DFT-PBE run on O3SnSr (space group Imma, #74) finished: cell volume V (20 atoms) = 282.3 Å³
MACE-MPA-0 (machine-learned potential) run on In2MgSc3 (space group P4/mmm, #123) finished: unit cell volume (Z = 1) = 136.9 Å³
DFT (r2SCAN) run on MgN6Ti5 (space group C2/m, #12) finished: volume of the conventional unit cell (Z = 2) = 227.8 Å³, volume per atom = 9.490 Å³
DFT (LDA) run on O8Si3Sn (space group C2, #5) finished: unit cell volume = 305.6 Å³, number of atoms in the cell = 24
hybrid DFT (HSE06) run on MgSe2Sn (space group P-3m1, #164) finished: unit cell volume (Z = 1) = 97.01 Å³
DFT-PBE run on PrMnPb (space group Pnma) finished: cell volume = 308.6 Å³, number of atoms in the cell = 12
vdW-DF3-opt2 run on Br3LuSb (space group P-3, #147) finished: unit-cell volume = 1004 Å³, number of formula units Z = 6
DFT-PBEsol run on SrS2 (space group C2/c) finished: cell volume = 294.2 Å³, number of atoms in the cell = 12